First-principles data

## La6C2NCl3 in C2/m
r²SCAN results
states at the Fermi level: 0.41 per eV per atom